Simulation summary

With r2SCAN, we obtain for PdTa6V2 (Immm) a unit cell volume (Z = 2) of 299.6 Å³.
With r2SCAN+rVV10, we obtain for Hf3Ir2Nb3Ru4 (P4/mmm) a unit cell volume (12 atoms) of 196.0 Å³ and a volume per atom of 16.33 Å³.
With r2SCAN, we obtain for Al2C2CrMoTi (R3m) a unit cell volume (hexagonal axes, Z = 3) of 261.0 Å³.
Calculations on TiW3S7Te (P3m1) with r2SCAN+D3(BJ) yield a unit cell volume (Z = 1) of 228.2 Å³ and a volume per atom of 19.02 Å³.
Calculations on potassium hexafluoroplumbate (P-3m1) with SevenNet-0 (machine-learned potential) yield a unit cell volume (9 atoms) of 155.2 Å³.
With vdW-DF3-opt1, we obtain for AgI5Na4 (Immm) a unit cell volume (20 atoms) of 626.2 Å³ and a volume per atom of 31.31 Å³.
Calculations on ZnIn2Ge3O10 (Amm2) with r2SCAN yield a unit cell volume (Z = 2) of 416.3 Å³.
With HSE06, we obtain for Fe2InY2 (Cmmm) a unit cell volume (Z = 2) of 206.7 Å³.